Within HSE, Cr on La's site in amorphous La2O3 (remark: this method failed its lab check; a learned potential made the glass) is found to have a CTL standard deviation across sites, (+3/+2), relative to E<sub>VBM</sub> of 0.15 eV, a CTL standard deviation across sites, (+2/+1), relative to E<sub>VBM</sub> of 0.09 eV, a CTL standard deviation across sites, (+1/0), relative to E<sub>VBM</sub> of 0.16 eV and a CTL standard deviation across sites, (0/-1), relative to E<sub>VBM</sub> of 0.36 eV.